Task: estimate the r²SCAN+rVV10 result for In3Te4 (C2/m).
Answer: mean Bader basin volume (In) 20.7 Å³ and mean Bader basin volume (Te) 39.6 Å³

Q: What does r²SCAN+rVV10 give for Bi6IrPd (R-3)?
A: The mean Bader basin volume (Ir) is 23.4 Å³, the mean Bader basin volume (Pd) is 21.7 Å³ and the mean Bader basin volume (Bi) is 29.0 Å³.

Task: estimate the r²SCAN+rVV10 result for Br6PbPd (C2/c).
Answer: mean Bader basin volume (Pb) 24.5 Å³, mean Bader basin volume (Pd) 14.1 Å³ and mean Bader basin volume (Br) 32.5 Å³

Task: estimate the r²SCAN+U result for FrMn2O18P6 (C2/m).
Answer: mean Bader basin volume (Fr) 45.1 Å³, mean Bader basin volume (Mn) 8.7 Å³, mean Bader basin volume (P) 2.9 Å³ and mean Bader basin volume (O) 16.6 Å³

Task: estimate the r²SCAN+rVV10 result for C12H10N4 (P21/c).
Answer: mean Bader basin volume (C) 10.0 Å³, mean Bader basin volume (H) 6.3 Å³ and mean Bader basin volume (N) 15.9 Å³

Q: What does r2SCAN give for HfO4Sn (I4_1/a)?
A: The mean Bader basin volume (Hf) is 9.7 Å³, the mean Bader basin volume (Sn) is 10.4 Å³ and the mean Bader basin volume (O) is 12.0 Å³.

Q: What does r2SCAN give for AlY2Zr (Imm2)?
A: The mean Bader basin volume (Y) is 19.8 Å³, the mean Bader basin volume (Zr) is 31.1 Å³ and the mean Bader basin volume (Al) is 32.7 Å³.

Q: What does r2SCAN give for K3AuGe4 (Pmmn)?
A: The mean Bader basin volume (K) is 24.2 Å³, the mean Bader basin volume (Au) is 31.5 Å³ and the mean Bader basin volume (Ge) is 34.8 Å³.